Sc2Fe in P-1
functional: r²SCAN
computed band gap: 0.00 eV

Cd(HSO4)2 in P2_1/c, no. 14
functional: HSE06
computed band gap: 6.47 eV